Simulation summary

Crystal, Space group, Method, Remark, Average volume per atom [Å³/atom]
monoclinic PbV₂O₆, C2/m, LDA+U, doubtful: it relaxed to a cell whose proportions differ from the given one's by over 8%, 14.2
monoclinic La₅Tc₂O₁₂, C2/m, DFT-r2SCAN, -, 15.2
tetragonal Cs₂CuBrCl₃, I4mm, r2SCAN+U+rVV10, -, 30.9
CoV3O8, Iba2, r2SCAN+U, -, 12.3